DFT results

cubic Al7Co in Fm-3m by PET-OMat-S (machine-learned potential) -> frequency of the lowest Γ-point optical mode (negative values denote imaginary frequencies) 64.79 cm⁻¹
tetragonal Ba2CrO5SV in I4mm by PBEsol (remark: not the ground state) -> frequency of the lowest Γ-point optical mode (negative values denote imaginary frequencies) -179.8 cm⁻¹
cubic CoPt3 in Pm-3m, +2.4% shear strain between [110] and [001] by MEAM (force field) -> frequency of the lowest Γ-point optical mode (negative values denote imaginary frequencies) 121.8 cm⁻¹
orthorhombic Al2Ru in Fddd by r2SCAN -> frequency of the lowest Γ-point optical mode (negative values denote imaginary frequencies) 132.3 cm⁻¹
orthorhombic BiGaO4 in Cmmm by r2SCAN (remark: doubtful: two programs disagree under PBEsol) -> frequency of the lowest Γ-point optical mode (negative values denote imaginary frequencies) 96.30 cm⁻¹
trigonal Al2NP in P3m1, +1% biaxial strain in the (0001) plane by r2SCAN -> frequency of the lowest Γ-point optical mode (negative values denote imaginary frequencies) 90.01 cm⁻¹
MgSiO3 in Ibam, +1.12% shear strain between [001] and [010] by PBEsol -> frequency of the lowest Γ-point optical mode (negative values denote imaginary frequencies) 17.89 cm⁻¹
SrMgZn2Ge2 in P-3m1 by PET-OMAD-S (machine-learned potential) -> frequency of the lowest Γ-point optical mode (negative values denote imaginary frequencies) 51.70 cm⁻¹
cubic Cu2Ti in Fd-3m by SevenNet-l3i5 (machine-learned potential) -> frequency of the lowest Γ-point optical mode (negative values denote imaginary frequencies) 59.54 cm⁻¹
tetragonal AlMoPt6 in P4/mmm by EAM (force field) -> frequency of the lowest Γ-point optical mode (negative values denote imaginary frequencies) 68.72 cm⁻¹
cubic AuPdSb in F-43m by PET-OMat-S (machine-learned potential) -> frequency of the lowest Γ-point optical mode (negative values denote imaginary frequencies) 82.59 cm⁻¹
rhombohedral ordered Mg0.5Zn0.5S0.75Te0.25 in R3m by PBEsol -> frequency of the lowest Γ-point optical mode (negative values denote imaginary frequencies) 28.30 cm⁻¹
tetragonal Ca4Zn in I4/mmm by HSE06 -> frequency of the lowest Γ-point optical mode (negative values denote imaginary frequencies) 69.97 cm⁻¹
tetragonal Al2CuNiRu2Ti2 in P-4m2 by PBEsol -> frequency of the lowest Γ-point optical mode (negative values denote imaginary frequencies) 130.4 cm⁻¹, ρph(300 K) in the ab plane 23.33 μΩ cm, phonon resistivity ρph parallel to c at T = 300 K 20.95 μΩ cm, electron-phonon coupling constant λ 0.336, electron MFP at 300 K 4.565 nm
monoclinic Al2O4Sr in P21/m by SevenNet-0 (machine-learned potential) -> frequency of the lowest Γ-point optical mode (negative values denote imaginary frequencies) 107.6 cm⁻¹
thiourea (CH4N2S) in Pnma, at 4.5 GPa by PET-OMAD-S+D3(BJ) (machine-learned potential) -> frequency of the lowest Γ-point optical mode (negative values denote imaginary frequencies) 94.62 cm⁻¹